Simulation summary

According to r2SCAN + SOC, Ir$_{2}$K$_{3}$O$_{6}$ [#148] (remark: may be wrong, to judge by measurements) has a magneto-crystalline anisotropy energy density K$_{MCA}$ of -54.5 MJ/m³ and a MCA energy of -61 meV per magnetic atom.
At the r2SCAN + SOC level, Ca$_{2}$SrF$_{7}$ [#12] shows a magneto-crystalline anisotropy energy density K$_{MCA}$ of 0.015 MJ/m³ and a MCA energy of 0.014 meV per magnetic atom.
At the r2SCAN + SOC level, IrCo$_{4}$Fe [#123] shows a magneto-crystalline anisotropy energy density K$_{MCA}$ of 11.5 MJ/m³, a MCA energy of 1.0 meV per magnetic atom, a magnetic anisotropy field H$_{K}$ of 15 T, a magnetic hardness parameter κ of 1.97, a theoretical limit of the magnetic energy product (BH)_max of 737 kJ/m³ and a spin-only saturation magnetization μ₀M_s of 1.93 T.
At the r2SCAN + SOC level, CoO2 [C2/m] shows a magneto-crystalline anisotropy energy density K$_{MCA}$ of 0.62 MJ/m³ and a MCA energy of 0.12 meV per magnetic atom.
According to r2SCAN + SOC, RhFeHf$_{2}$ [#123] has a magneto-crystalline anisotropy energy density K$_{MCA}$ of 0.54 MJ/m³, a MCA energy of 0.22 meV per magnetic atom and a spin-only saturation magnetization μ₀M_s of 0.14 T.
According to r2SCAN + SOC, Co5PtAl6 [Cmmm] has a magneto-crystalline anisotropy energy density K$_{MCA}$ of 0.26 MJ/m³ and a MCA energy of 0.046 meV per magnetic atom.